MACE-MPA-0 (machine-learned potential) predicts that monoclinic ordered Hf0.5Zr0.5V5 [C2/m, #12] has a lowest zone-center optical phonon frequency (negative if imaginary) of 78.71 1/cm.

HISS gives trigonal Nb2Ru [P-3m1, #164] (4 GPa) a lowest zone-center optical phonon frequency (negative if imaginary) of 199.1 1/cm.

HSE12s predicts that tetragonal SrPbP [P4/nmm, #129] has a lowest zone-center optical phonon frequency (negative if imaginary) of 42.83 1/cm.

DFT (PBEsol) gives corundum-type V2O3 [R-3c, #167] (remark: doubtful) a lowest zone-center optical phonon frequency (negative if imaginary) of 228.5 1/cm.

PET-OMat-S (machine-learned potential) gives tetragonal TaRu3Ge2 [P4/mmm, #123] (-0.8% uniaxial deformation along [001]) a lowest zone-center optical phonon frequency (negative if imaginary) of 58.15 1/cm.

DFT-LDA gives hexagonal MgPbSSe [P-6m2, #187] a lowest zone-center optical phonon frequency (negative if imaginary) of 39.05 1/cm.

r2SCAN meta-GGA gives M-fergusonite LuNbO4 (+2% biaxial strain parallel to (001), zero out-of-plane strain) a lowest zone-center optical phonon frequency (negative if imaginary) of 103.8 1/cm.

DFT (PBEsol) gives BaPtS6 [P-1] a lowest zone-center optical phonon frequency (negative if imaginary) of 36.80 1/cm.

r2SCAN meta-GGA gives orthorhombic Mg2Zn3S4Se [Imm2, #44] a lowest zone-center optical phonon frequency (negative if imaginary) of 52.33 1/cm, an ε_∞ (isotropic average) of 4.844 and a mean long-wavelength refractive index of 2.201.

r2SCAN meta-GGA predicts that CsKSn2O3 [C2] has a lowest zone-center optical phonon frequency (negative if imaginary) of 49.48 1/cm, an ε_∞ (isotropic average) of 4.228 and a mean long-wavelength refractive index of 2.056.

HSE12s+SOC gives orthorhombic Na2PtS2 [Immm, #71] a lowest zone-center optical phonon frequency (negative if imaginary) of 85.43 1/cm.

SevenNet-0 (machine-learned potential) predicts that monoclinic SnPbGe3Si3 [Pm, #6] (-1.6% biaxial strain parallel to (001)) has a lowest zone-center optical phonon frequency (negative if imaginary) of 40.20 1/cm.